Computed values

SnAl3Pt4Sr2(001) surface (space group P-4m2, no. 115), Al termination above 2 Pt; DFT-r2SCAN; work function: 4.34 eV
Cu5AuGe2 (space group I4/mmm); DFT-r2SCAN; field gradient Vzz (Ge): 3.08 ×10²¹ V/m²; field gradient's asymmetry (Ge): 0.41; quadrupole coupling size (Ge): 14.6 MHz; highest NQR line (Ge): 2.40 MHz
AuNb14Ta (space group P4/mmm, no. 123); DFT-r2SCAN; computed band gap with spin-orbit coupling: 0.00 eV
Bi2Sn2Au3 (space group C2/m, no. 12); r²SCAN+rVV10; bulk modulus: 70 GPa
L10 PdMn(100) surface (space group P4/mmm, no. 123), a half layer of Mn termination above Pd; DFT-r2SCAN; surface energy: 1.98 J/m²
C9H15NO7S (space group P1, no. 1); r²SCAN+rVV10; electron mass (at 16° from [1−10]): 0.88 m_e; electron mass (at 13° from [11−1]): 0.99 m_e; electron mass (at 17° from [101]): 2.4 m_e
NbMnMg30O32 (space group P4/mmm, no. 123); DFT-HSE06; computed band gap: 2.11 eV
Ru3Ge7 (space group Im-3m, no. 229), neutral V_Ge defect (4-fold site), 40-atom cell, Ge-rich; PET-MAD-S 1.6 (machine-learned potential); defect formation energy: 1.62 eV
IrCoTa2Ge2 (space group Pmc21, no. 26), -1.2% biaxial strain in the (100) plane; r²SCAN-L (remark: doubtful: the average over energy may be far from the value at the Fermi level itself, and can even change the other way); density of states within about 0.4 eV of the Fermi level: 0.445 states/eV per atom
Ir2VScSb2 (space group Pmn21, no. 31); r²SCAN shifted to the HSE06 gap; computed onset above band gap: 0.83 eV; onset of direct absorption at 10 per μm: 2.01 eV; direct absorption at 589 nm: 20 per μm; efficiency of an ideal solar cell 0.5 μm thick by direct absorption: 12.8 %
Sc3RuC4/c-BN(110) interface; r²SCAN with HSE06 band edges (remark: this method failed its lab check); electron barrier: 3.02 eV; hole barrier: 2.76 eV
ZrSr6O8 (space group Fm-3m, no. 225), N_O defect, site 24e at 0.21 0 0; r²SCAN with HSE06 band edges (remark: further charges may be stable); emission width at 300 K (electron capture at charge 0): 0.63 eV